Simulation summary

* tetragonal RuCoPdSi₆ (space group I4mm, tetragonal): GGA-PBE conventional cell volume 268.1 Å³, number of atoms in the cell 18
* rhombohedral Ag₃Au₃Pb₂ (space group R3m, rhombohedral): GGA-PBEsol unit-cell volume (hexagonal axes, 24 atoms) 467.6 Å³
* TaNbB4 (space group Immm): GGA-PBE conventional cell volume 111.0 Å³, number of atoms in the cell 12
* tetragonal CdSnZn₂Te₄ (space group I-4, tetragonal): GGA-PBEsol cell volume (16 atoms) 530.2 Å³, volume per atom 33.14 Å³